Calculated properties

Formula	Space group	Theory	Result
F4O2Rb2U	#12	r²SCAN	number of 4p electrons per rubidium atom in filled states 6.0; barycentre of the filled part of the Rb 4p band referenced to the valence band edge Ev -8.00 eV; number of 6d electrons per uranium atom in filled states 1.6; barycentre of the filled part of the U 6d band referenced to the valence band edge Ev -3.07 eV; number of 5f electrons per uranium atom in filled states 2.6; barycentre of the filled part of the U 5f band referenced to the valence band edge Ev -1.53 eV
HfTiN	Cmmm	r²SCAN	number of 5d electrons per hafnium atom in filled states 2.8; occupied Hf 5d band center relative to the Fermi level -2.47 eV; number of 3d electrons per titanium atom in filled states 2.7; occupied Ti 3d band center relative to the Fermi level -2.01 eV; number of 2p electrons per nitrogen atom in filled states 4.1; occupied N 2p band center relative to the Fermi level -5.33 eV
sillenite-type Bi12GeO20	-	r²SCAN	number of 6s electrons per bismuth atom in filled states 1.7; barycentre of the filled part of the Bi 6s band referenced to the valence band edge Ev -8.10 eV; number of 6p electrons per bismuth atom in filled states 1.4; barycentre of the filled part of the Bi 6p band referenced to the valence band edge Ev -3.34 eV; number of 4s electrons per germanium atom in filled states 0.5; barycentre of the filled part of the Ge 4s band referenced to the valence band edge Ev -6.42 eV
ordered CdTe0.75Se0.25	#160	r2SCAN+rVV10	number of 4p electrons per selenium atom in filled states 5.2; barycentre of the filled part of the Se 4p band referenced to the valence band edge Ev -2.45 eV
intermetallic MgIn2Sn3	#65	r²SCAN	number of 5s electrons per indium atom in filled states 1.4; occupied In 5s band center relative to the Fermi level -4.67 eV; number of 5p electrons per indium atom in filled states 1.7; occupied In 5p band center relative to the Fermi level -3.81 eV; number of 5s electrons per tin atom in filled states 1.6; occupied Sn 5s band center relative to the Fermi level -6.89 eV
MgZnF4	Pnc2	r²SCAN	number of 3d electrons per zinc atom in filled states 10; barycentre of the filled part of the Zn 3d band referenced to the valence band edge Ev -2.74 eV; number of 2p electrons per fluorine atom in filled states 5.8; barycentre of the filled part of the F 2p band referenced to the valence band edge Ev -2.60 eV
intermetallic ScZr2Co3	#123	r²SCAN	number of 3d electrons per scandium atom in filled states 1.9; occupied Sc 3d band center relative to the Fermi level -1.85 eV; number of 4d electrons per zirconium atom in filled states 3.2; occupied Zr 4d band center relative to the Fermi level -2.42 eV; number of 3d electrons per cobalt atom in filled states 7.8; occupied Co 3d band center relative to the Fermi level -2.22 eV
Mo12FeSi3 (molybdenum iron silicide)	#47	r²SCAN	number of 4d electrons per molybdenum atom in filled states 5.3; occupied Mo 4d band center relative to the Fermi level -3.00 eV; number of 3d electrons per iron atom in filled states 6.5; occupied Fe 3d band center relative to the Fermi level -3.20 eV; number of 3p electrons per silicon atom in filled states 2.8; occupied Si 3p band center relative to the Fermi level -4.35 eV